Simulation summary

[DFT-r2SCAN] Li₂Ag(CO₃)₂ (P-1): formation energy = -1.5 eV per atom
[DFT-r2SCAN] Cs4Li4Cu2Ga2Se5S3 (C2): formation energy = -1.2 eV per atom
[DFT-r2SCAN] Rb4Nb9O16 (Cm): formation energy = -2.5 eV per atom
[DFT (LDA)] Zn₅Ga₂S₈ (zinc gallium sulfide) (I-4m2) (remark: doubtful: it includes the strain energy of another functional's geometry): formation energy = -0.9 eV per atom